First-principles data

Crystal; Space group; Theory; Color coordinate L*; Color coordinate a*; b* value; Chroma (C*_ab)
Mg₂AgAu; Fm3̄m, No. 225; DFT (r2SCAN); 92; -4; -3; 5
LaRh₆GeSb₃; P6̄m2, No. 187; DFT (r2SCAN); 78; -4; 3; 5
NbNiZn; P6̄2m, No. 189; DFT (r2SCAN); 80; 1; 0.00; 1
Y4ON3; Pm-3m; DFT (r2SCAN); 31; -2; -27; 27
Ni4InSn6; I-42m; DFT (r2SCAN); 79; 2; 0.00; 2
MgRh₄; I4/m, No. 87; DFT (r2SCAN); 89; 0.00; 2; 2
HfRh₆Sb; P4/mmm, No. 123; DFT (r2SCAN); 84; -2; 5; 5
Mg₇Bi; Fm3̄m, No. 225; DFT (r2SCAN); 92; -2; -2; 3